DFT results

r²SCAN+rVV10 predicts that Ga2SbTe4Cl7 [P21/c] has a normalized first moment of the occupied Sb 5p projected density of states about the VBM of -3.10 eV, a Te 5s PDOS per atom integrated over occupied states of 1.9, a normalized first moment of the occupied Te 5s projected density of states about the VBM of -10.93 eV, a Te 5p PDOS per atom integrated over occupied states of 3.9, a normalized first moment of the occupied Te 5p projected density of states about the VBM of -2.54 eV and a Cl 3p PDOS per atom integrated over occupied states of 5.4.

r²SCAN+rVV10 gives Ru (0001) deposited on CaO (110) an interfacial separation of 2.31 angstrom.

DFT-PBEsol predicts that Co₂Pt₈ZnCd [#139] (pressure: 15 GPa) has a min. optical phonon freq. at Γ (imag. as negative) of 66.61 cm⁻¹.

r²SCAN+U predicts that NiTaO₄ [#109] has an electric field gradient V_zz at Ni of -3.28 ×10²¹ V/m², an EFG asymmetry (Ni) of 0.34, a Ni quadrupolar coupling constant C_Q (absolute value) of 12.9 MHz, a max. NQR freq. (Ni) of 6.56 MHz, an electric field gradient V_zz at Ta of -22.3 ×10²¹ V/m² and an EFG asymmetry (Ta) of 0.26.

DFT-r2SCAN gives LaMg₁₅ [#187] a width of the hyperbolic region of 0.00 eV and an average interband ε₂ between 800 and 2500 nm of 82.

rVV10 predicts that a sheet of SnAsTe3 [R3m] (3 layers) has a cleaving energy of 0.52 J m-2.

DFT (LDA) predicts that BaLa₂SnO₆ [#146] has a ΔE_f of -3.09 eV atom⁻¹.

r²SCAN with HSE06 band edges gives interstitial H in columbite TiO₂ (at the chemical potential limit most favorable to the defect) (remark: further charges may be stable) a formation energy (E_F = E_g/2) of -0.17 eV.